Simulation summary

When La$_4$As$_3$ in R-3m is calculated with r2SCAN+rVV10, the ρλ product along the least favorable axis is 84.8 ×10⁻¹⁶ Ω m².

We ran a dielectric-dependent hybrid with spin–orbit coupling on the β-Ga$_{1.25}$Al$_{0.75}$O$_3$–β-Al$_{1.5}$In$_{0.25}$Ga$_{0.25}$O$_3$ heterointerface, (−201) orientation, at the in-plane lattice constant of β-Ga$_2$O$_3$ (remark: this method failed a lab check: barrier for holes) and found that its valence band discontinuity ΔE$_v$ (positive if higher in the first layer) is 0.078 eV.

When SmTe2 in P4/nmm is calculated with r2SCAN+rVV10, the average Bader volume per Sm atom is 19.5 Å3 and the average Bader volume per Te atom is 35.0 Å3.

We ran r2SCAN on LaTaON$_2$ (lanthanum tantalum oxynitride) in P1 and found that its electron effective mass along an axis tilted 9 degrees from [01−1] is 0.45 mₑ, its electron effective mass along an axis tilted 6 degrees from [011] is 0.50 mₑ and its m$_e$* (11° from [100]) is 0.84 mₑ.